First-principles data

BiScSnO6 (Pnc2); G0W0 from r2SCAN; theoretical electronic energy gap E_g in the G0W0 approximation 2.77 eV
Bi3W2SbO12 (P1); G0W0 from r2SCAN; theoretical electronic energy gap E_g in the G0W0 approximation 3.15 eV